Simulation summary

r2SCAN gives ScFeBC [P4/nmm] a bare plasma frequency ω_pl of 3.67 eV, an RMS Fermi velocity of 4.30 ×10⁵ m/s, a ρ_0 × λ of 16.6 ×10⁻¹⁶ Ω m², a minimum plasma energy ħω_p of 3.51 eV, an ω_p,max of 3.75 eV and a figure of merit ρλ along the optimal transport axis of 15.2 ×10⁻¹⁶ Ω m². r2SCAN gives LaCu5P3 [Cmcm] a bare plasma frequency ω_pl of 2.79 eV, an RMS Fermi velocity of 4.19 ×10⁵ m/s, a ρ_0 × λ of 28.3 ×10⁻¹⁶ Ω m², a minimum plasma energy ħω_p of 2.27 eV, an ω_p,max of 3.23 eV and a figure of merit ρλ along the optimal transport axis of 20.5 ×10⁻¹⁶ Ω m². r2SCAN predicts that RhIr2Si2 [P-3m1] has a bare plasma frequency ω_pl of 6.21 eV, an RMS Fermi velocity of 10.2 ×10⁵ m/s, a ρ_0 × λ of 13.4 ×10⁻¹⁶ Ω m², a minimum plasma energy ħω_p of 5.50 eV, an ω_p,max of 6.53 eV and a figure of merit ρλ along the optimal transport axis of 12.0 ×10⁻¹⁶ Ω m². r2SCAN gives Mg₅Rh₄In [P4/mmm] a bare plasma frequency ω_pl of 5.57 eV, an RMS Fermi velocity of 6.80 ×10⁵ m/s, a ρ_0 × λ of 11.3 ×10⁻¹⁶ Ω m², a minimum plasma energy ħω_p of 4.45 eV, an ω_p,max of 6.06 eV and a figure of merit ρλ along the optimal transport axis of 9.48 ×10⁻¹⁶ Ω m². r2SCAN gives Y₃Mg₃Zn₂Al [P6̄2m] a bare plasma frequency ω_pl of 3.04 eV, an RMS Fermi velocity of 3.48 ×10⁵ m/s, a ρ_0 × λ of 19.9 ×10⁻¹⁶ Ω m², a minimum plasma energy ħω_p of 2.68 eV, an ω_p,max of 3.65 eV and a figure of merit ρλ along the optimal transport axis of 13.2 ×10⁻¹⁶ Ω m². r2SCAN predicts that Y₃Ag [Immm] has a bare plasma frequency ω_pl of 3.07 eV, an RMS Fermi velocity of 2.94 ×10⁵ m/s, a ρ_0 × λ of 17.6 ×10⁻¹⁶ Ω m², a minimum plasma energy ħω_p of 2.74 eV, an ω_p,max of 3.47 eV and a figure of merit ρλ along the optimal transport axis of 15.7 ×10⁻¹⁶ Ω m². r2SCAN gives Mg2In8Ga [P4/mmm] a bare plasma frequency ω_pl of 7.24 eV, an RMS Fermi velocity of 11.2 ×10⁵ m/s, a ρ_0 × λ of 11.0 ×10⁻¹⁶ Ω m², a minimum plasma energy ħω_p of 6.64 eV, an ω_p,max of 7.52 eV and a figure of merit ρλ along the optimal transport axis of 10.3 ×10⁻¹⁶ Ω m². r2SCAN gives CoPt₅Sb [P4/mmm] a bare plasma frequency ω_pl of 3.92 eV, an RMS Fermi velocity of 4.70 ×10⁵ m/s, a ρ_0 × λ of 16.9 ×10⁻¹⁶ Ω m², a minimum plasma energy ħω_p of 3.85 eV, an ω_p,max of 4.06 eV and a figure of merit ρλ along the optimal transport axis of 16.7 ×10⁻¹⁶ Ω m². r2SCAN predicts that Ca₂LaIr [Pnma] has a bare plasma frequency ω_pl of 1.72 eV, an RMS Fermi velocity of 2.49 ×10⁵ m/s, a ρ_0 × λ of 45.1 ×10⁻¹⁶ Ω m², a minimum plasma energy ħω_p of 1.47 eV, an ω_p,max of 1.85 eV and a figure of merit ρλ along the optimal transport axis of 39.1 ×10⁻¹⁶ Ω m². r2SCAN gives Mg₂Pd₃Cu₃ [Pmmm] a bare plasma frequency ω_pl of 5.47 eV, an RMS Fermi velocity of 8.81 ×10⁵ m/s, a ρ_0 × λ of 15.4 ×10⁻¹⁶ Ω m², a minimum plasma energy ħω_p of 5.22 eV, an ω_p,max of 5.76 eV and a figure of merit ρλ along the optimal transport axis of 14.2 ×10⁻¹⁶ Ω m². r²SCAN+U gives Cs₃RbPu₂Br₉ [C2/m] a bare plasma frequency ω_pl of 0.25 eV, an RMS Fermi velocity of 0.52 ×10⁵ m/s, a ρ_0 × λ of 447 ×10⁻¹⁶ Ω m², a minimum plasma energy ħω_p of 0.02 eV, an ω_p,max of 0.40 eV and a figure of merit ρλ along the optimal transport axis of 176 ×10⁻¹⁶ Ω m². r2SCAN predicts that CrMn₂FeN [P4/mmm] has a bare plasma frequency ω_pl of 3.59 eV, an RMS Fermi velocity of 3.00 ×10⁵ m/s, a ρ_0 × λ of 13.5 ×10⁻¹⁶ Ω m², a minimum plasma energy ħω_p of 3.32 eV, an ω_p,max of 3.71 eV and a figure of merit ρλ along the optimal transport axis of 12.4 ×10⁻¹⁶ Ω m². r2SCAN gives Zr2AgAl [Pmmm] a bare plasma frequency ω_pl of 5.00 eV, an RMS Fermi velocity of 4.89 ×10⁵ m/s, a ρ_0 × λ of 10.4 ×10⁻¹⁶ Ω m², a minimum plasma energy ħω_p of 3.17 eV, an ω_p,max of 6.58 eV and a figure of merit ρλ along the optimal transport axis of 6.17 ×10⁻¹⁶ Ω m². r2SCAN gives Hf₄RuRh₃ [I4/mmm] a bare plasma frequency ω_pl of 5.26 eV, an RMS Fermi velocity of 5.12 ×10⁵ m/s, a ρ_0 × λ of 9.60 ×10⁻¹⁶ Ω m², a minimum plasma energy ħω_p of 5.13 eV, an ω_p,max of 5.51 eV and a figure of merit ρλ along the optimal transport axis of 9.31 ×10⁻¹⁶ Ω m². r2SCAN predicts that Mn2FeIr9 [P4/mmm] has a bare plasma frequency ω_pl of 4.36 eV, an RMS Fermi velocity of 3.42 ×10⁵ m/s, a ρ_0 × λ of 10.2 ×10⁻¹⁶ Ω m², a minimum plasma energy ħω_p of 3.31 eV, an ω_p,max of 4.80 eV and a figure of merit ρλ along the optimal transport axis of 8.44 ×10⁻¹⁶ Ω m². r2SCAN gives LaMgSn [P4/nmm] a bare plasma frequency ω_pl of 1.96 eV, an RMS Fermi velocity of 3.44 ×10⁵ m/s, a ρ_0 × λ of 47.4 ×10⁻¹⁶ Ω m², a minimum plasma energy ħω_p of 1.91 eV, an ω_p,max of 1.99 eV and a figure of merit ρλ along the optimal transport axis of 44.7 ×10⁻¹⁶ Ω m².